cubic Ni2In in Fd-3m, no. 227 by RPA@r2SCAN => E − E(P63/mmc) -9.89 meV/atom